Computed values

- LaCuS2 (space group P21/c), Zr on La's site, in the growth that favours it most: r2SCAN with HSE06 band edges (remark: further charges may be stable) defect formation energy E^f for a mid-gap Fermi level 1.05 eV
- Y3ScO6 (space group #148), O-site Cl, Wyckoff site 18f, x = 0.03, y = 0.21, z = 0.4, optimal growth conditions for forming this defect: r2SCAN with HSE06 band edges defect formation energy E^f for a mid-gap Fermi level -0.16 eV
- β-indium(II) selenide, Se-site F, at the allowed chemical potentials that minimize its formation energy: r2SCAN+rVV10 with HSE06 band edges (remark: further charges may be stable) defect formation energy E^f for a mid-gap Fermi level 1.07 eV
- HgZn2S3 (space group #43), S antisite on the Hg site, at the allowed chemical potentials that minimize its formation energy: r2SCAN with HSE06 band edges (remark: further charges may be stable) defect formation energy E^f for a mid-gap Fermi level 1.90 eV